## ZrPtZn2 (Cmcm)
MACE-MPA-0 (machine-learned potential) results
remark: doubtful: it relaxed to a cell whose proportions differ from the given one's by over 8%
lowest optical phonon frequency at Γ (imaginary shown as negative): 66.77 cm⁻¹

## Sr3TeS2 (Immm)
r²SCAN+rVV10 results
electric field gradient Vzz at Te: 4.58 ×10²¹ V/m²
asymmetry parameter η of the Te EFG tensor: 0.04
electric field gradient Vzz at S: 0.91 ×10²¹ V/m²
asymmetry parameter η of the S EFG tensor: 0.66
S quadrupolar coupling constant CQ (absolute value): 1.52 MHz
highest NQR transition frequency for S: 0.813 MHz

## Ca8Ag2Au (C2/m)
r²SCAN results
second-order elastic constant C46: -5.6 GPa

## InB6Sb7 (R3)
SCAN+rVV10 results
remark: doubtful: it includes the strain energy of another functional's geometry
E_f: 0.4 eV/atom

## RbNp(PO4)2 (C2/m)
r²SCAN+U results
calculated minimum direct energy gap: 1.75 eV
calculated band gap including spin-orbit coupling: 1.53 eV

## SrBi2Ta2O9(110) (Cmc2_1)/SrCN2(11-20) (R-3m) interface
r²SCAN+rVV10 results
interface separation energy: 0.994 J/m^2
shortest interfacial contact distance: 2.17 Å
interfacial dipole shift: 1.32 eV

## VPbO2 (R-3m)
SevenNet-l3i5 (machine-learned potential) results
lowest optical phonon frequency at Γ (imaginary shown as negative): 48.01 cm⁻¹

## La2Hf2O7(110) (Fd-3m)/LaAlO3(10-14) (R-3c) interface
r²SCAN+rVV10 results
interface separation energy: 1.04 J/m^2
shortest interfacial contact distance: 2.04 Å
interfacial dipole shift: -0.67 eV

## amorphous HfSiO4, S atom occupying an O site (SO)
HSE results
remark: this method failed its lab check; a learned potential made the glass
CTL standard deviation across sites, (+2/+1), relative to E_VBM: 0.52 eV
CTL standard deviation across sites, (+1/0), relative to E_VBM: 0.29 eV
CTL standard deviation across sites, (0/-1), relative to E_VBM: 0.25 eV
CTL standard deviation across sites, (+2/0), relative to E_VBM: 0.36 eV

## Y2ZnAs (Amm2)
r²SCAN results
minimum Zn–As interatomic distance: 2.66 Å
minimum Y–Zn interatomic distance: 2.97 Å
minimum Y–As interatomic distance: 2.98 Å

## Mg6Ga12Sn (R-3)
r²SCAN results
hyperbolic window width: 0.00 eV
interband ε2 averaged over 800–2500 nm: 92

## SrGa2Al (Pnma)
r²SCAN results
interband ε2 averaged over 800–2500 nm: 21